Calculated properties

Formula; Symmetry; Case; Functional; Density of states within about 0.2 eV of the Fermi level [states/eV per atom]
Ta2RhAl5; P4/mmm; cell parameters taken from W2RhAl5; revPBE+SOC; 0.522